Computed values

* cubic barium scandium hafnium selenide Ba2ScHfSe6 (space group Fm-3m): r2SCAN+rVV10 DOS(EF) 0.36 per eV per atom
* monoclinic Mn-Fe compound MnFe (space group Cm): DFT-r2SCAN DOS(EF) 0.66 per eV per atom
* trigonal K2Zr(PO4)2 (space group P-3): DFT-r2SCAN number of electrons in occupied 2p states per O atom 5.0, normalized first moment of the occupied O 2p projected density of states about the VBM -2.33 eV
* SrPb4Se4S (space group Immm), -3% biaxial strain in the (100) plane: DFT-r2SCAN cell volume per atom 28 Å³ per atom
* triclinic InGa3Al2As2Sb4 (space group P1), P1 ordering, 43% unlike pairs: PBE0 (remark: doubtful: it includes the strain energy of another functional's geometry) total energy minus that of the P1 configuration in which 50% of pairs are unlike 7.242 meV/atom
* hexagonal Ag2MnTeO6 (space group P6_322): r2SCAN+U+rVV10 cell volume per atom 13 Å³ per atom
* cubic neodymium gold antimonide Nd3Au3Sb4 (space group I-43d): r2SCAN+rVV10 main component Vzz of the EFG tensor at Sb -24.2 ×10²¹ V/m², Sb quadrupolar asymmetry parameter ηQ 0.00, absolute value of the nuclear quadrupole coupling constant of antimony 317 MHz, highest-frequency Sb NQR line 95.2 MHz
* monoclinic potassium barium plutonium oxide K2BaPuO4 (space group P2/m): DFT-r2SCAN formation energy relative to the convex hull 30 meV/atom, E_coh 4.87 eV atom⁻¹, crystal density 5.84 g/cc, formation energy with SOC -2.593 eV atom⁻¹